DFT results

face-centered cubic Au(111)/orthorhombic BaBr₂(100) interface by r2SCAN+rVV10 with HSE06 band edges (remark: this method failed a lab check: a barrier's change between two metals on one substrate) -> electron barrier 2.56 eV, hole barrier 2.63 eV
Bi2RuNiO6 in P4/mmm by DFT-PBEsol (remark: doubtful) -> volume 12 Å³ per atom
Cs2CdS2 in Ibam by SevenNet-0+D3(BJ) (machine-learned potential) -> lowest optical phonon at the zone centre (negative if imaginary) 39.25 cm⁻¹
V₀.₅Sn₀.₅O₂ in #51, random solid solution by r2SCAN+U -> mean nearest neighbour distances (V–O) 1.96 Å, mean nearest neighbour distances (Sn–O) 2.05 Å
monoclinic VPtGe in #11 by DFT-r2SCAN (remark: metallic, and in good metals electrons carry most of the heat) -> bulk over shear modulus 2.39, longitudinal sound speed 4.70 km/s, transverse sound speed 2.43 km/s, mean sound speed 2.72 km/s, Debye temperature 331 K, minimum lattice thermal conductivity 0.88 W/(m K)
monoclinic Ca₃N₄ in #12 by DFT-r2SCAN -> plasmonic quality −ε1/ε2 at 633 nm 1.2, sunlight absorbed by an opaque piece 57 %, width of hyperbolic range 1.05 eV, mean interband ε2 from 800 to 2500 nm 20
TaNi2Ga in Fm-3m by DFT-r2SCAN -> density of states within about 0.2 eV of the Fermi level 0.504 states/eV per atom, mean Fermi velocity 3.936 10⁵ m/s
α-dicesium molybdate in #62 by DFT-r2SCAN -> r2SCAN gap without the coupling 5.09 eV
kieserite (MgSO₄·H₂O), C_O center, Wyckoff position 8f (0.03, 0.3, 0.1) by r2SCAN with HSE06 band edges -> zero phonon line (electron capture at charge 0) 3.91 eV, relaxation energy (electron capture at charge 0) 2.84 eV
tetragonal Ga₂AsSe₄ in #126 by r2SCAN+rVV10 -> formation energy -0.5 eV per atom
monoclinic C₄H₉Li₂MoNO₉ in #12 by DFT-HSE06 -> calculated band gap 5.2 eV
Ni2Rh2Ir5 in C2/m by DFT-r2SCAN -> field gradient Vzz (Ni) -1.04 ×10²¹ V/m², quadrupole coupling size (Ni) 4.08 MHz, highest NQR line (Ni) 2.07 MHz, field gradient Vzz (Rh) -2.54 ×10²¹ V/m², field gradient's asymmetry (Rh) 0.10
tetragonal AgBi₂CuO₂Se₂ in #115, p-type transport by r2SCAN + spin-orbit coupling (remark: The undoped crystal's own electrons and holes change the coefficient by 10 μV/K or more up to 10¹⁹ per cm³ at 600 K and up to 10²⁰ at 900 K, and the second set's often at heavier doping and lower temperature too. Those values, of which some even have their sign reversed, hang on the gap, and on giving electrons and holes the same relaxation time. r2SCAN usually makes a gap too narrow. HSE06 gives these bands a gap of 0.83 eV) -> highest power factor over relaxation time (300 K) 26 ×10¹⁰ W/(m K² s), highest power factor over relaxation time (600 K) 49 ×10¹⁰ W/(m K² s), highest power factor over relaxation time (900 K) 60 ×10¹⁰ W/(m K² s)
NiGa2Se4 in P-3m1, (0001) surface, ending in Se over Ga by r2SCAN+rVV10 -> moment within spheres of topmost atoms (Ni) 1.32 μB
Y6TeO12 in R-3, interstitial H, in the growth that favours it most by r2SCAN with HSE06 band edges (remark: further charges may be stable) -> formation energy with Fermi level at valence band top (charge +1) -1.75 eV, formation energy with Fermi level at valence band top (charge -1) 5.19 eV
Li3NbO4 in I-43m by DFT-r2SCAN -> mean linear thermal expansion (100 K) 6.9 ppm/K, mean linear thermal expansion (200 K) 15.7 ppm/K, mean linear thermal expansion (300 K) 19.4 ppm/K, mean linear thermal expansion (400 K) 21.0 ppm/K, mean linear thermal expansion (500 K) 22.0 ppm/K, mean linear thermal expansion (700 K) 23.0 ppm/K
orthorhombic CeEuAgTe₃ in #63 by r2SCAN+rVV10 -> mean Bader basin volume (Ag) 22.4 Å³, mean Bader basin volume (Ce) 22.2 Å³, mean Bader basin volume (Eu) 22.6 Å³, mean Bader basin volume (Te) 40.5 Å³
Fe3GaSn2 in P6/mmm by PBEsol+SOC -> calculated band gap 0.0 eV
orthorhombic iron monoaluminide (FeAl) in #74, +3% biaxial strain in (001), no Poisson relaxation by DFT-r2SCAN -> lowest optical phonon at the zone centre (negative if imaginary) 45.94 cm⁻¹
trigonal Sb₂B₃N₃TeI in #150 by r2SCAN+rVV10 -> volume 21 Å³ per atom
hexagonal Zr₅Al₃N in #193 by DFT-r2SCAN -> rms displacement along one axis at 0 K (Zr) 0.038 Å, rms displacement along one axis at 0 K (Al) 0.055 Å, rms displacement along one axis at 0 K (N) 0.055 Å
MgHfIr2 in P4/mmm, (110) surface, 6.8 Å film by DFT-PBEsol -> surface energy 2.2 J/m²
bixbyite In2O3 in Ia-3, Se on O's site by DFT-HSE06 (remark: further charges may be stable) -> transition level above valence band (+4/+2) 1.09 eV, transition level below conduction band (+4/+2) 1.51 eV, transition level above valence band (+2/0) 1.65 eV, transition level below conduction band (+2/0) 0.94 eV
Zr₁₄.₇Ge₁₂.₃Hf₆.₃O₆₆.₇ glass by r2SCAN+rVV10 (remark: a learned potential made the glass) -> harmonic heat capacity (500 K) 0.495 J/(g K), harmonic heat capacity (600 K) 0.514 J/(g K)
Ag3Au3Ge10P12 in R3m, (11-20) surface by r2SCAN+rVV10 -> surface ionization energy 5.0 eV
triclinic Cd₂HgSnTe₄ in #1 by DFT-r2SCAN -> formation energy -0.3 eV per atom
ErAG (ErAG) by r2SCAN0 (remark: 4f levels left out) -> calculated band gap 7.6 eV
cubic Ra₂LuPuO₆ in #225 by r2SCAN shifted to the HSE06 gap -> onset of direct absorption at 10 per μm 4.96 eV, direct absorption at 589 nm 0.00 per μm, efficiency of an ideal solar cell 0.5 μm thick by direct absorption 1.5 %
FeSbS in P21/c, Br on S's site by r2SCAN with HSE06 band edges -> zero phonon line (hole capture at charge 0) 0.70 eV, relaxation energy (hole capture at charge 0) 0.15 eV, mean phonon energy (hole capture at charge 0) 35 meV, lower bound on the Huang Rhys factor (hole capture at charge 0) 4.2, classical barrier to nonradiative capture (hole capture at charge 0) 0.52 eV, emission peak if radiative (hole capture at charge 0) 0.55 eV
tetragonal Cu₂InGaSe₄ in #82 by DFT-PBEsol -> shear modulus (Hill average) 25.87 GPa, Young's modulus (Hill average) 68.69 GPa, highest zone-centre vibration of the computed cell 230.7 cm⁻¹, energy of mixing from CuGaSe2 and CuInSe2 in the I-42d structure 3.514 meV/atom, Poisson's ratio (Hill average) 0.328, longitudinal speed of sound in a polycrystal 4.204 km/s
Ni5Rh6Ga in Immm by DFT-r2SCAN -> site moments (Ga) -0.04 μB
SrLaGe4 in I-4m2 by DFT-r2SCAN -> interband ε2 (0.5 eV) 26, interband ε2 (0.75 eV) 24, interband ε2 (1 eV) 34, interband ε2 (1.25 eV) 39, interband ε2 (1.5 eV) 26, interband ε2 (2 eV) 17